{"formula": "O8 Pb1 Sn1 Sr1 Ti2", "sg": "Cm", "xc": "r²SCAN-L", "conventional cell volume (26 atoms) [Å³]": 369.6, "volume per atom [Å³]": 14.21}
{"formula": "Ca3Y4S8", "sg": "C2/m", "xc": "r²SCAN", "unit cell volume (Z = 2) [Å³]": 696.9}
{"formula": "Mg1 N1 Ti2", "sg": "P-3m1", "xc": "r²SCAN", "unit-cell volume (8 atoms) [Å³]": 116.5}
{"formula": "Au1 Ta1 W1", "sg": "P4/nmm", "xc": "r²SCAN+SOC", "unit cell volume (Z = 2) [Å³]": 101.1, "volume per atom [Å³]": 16.85}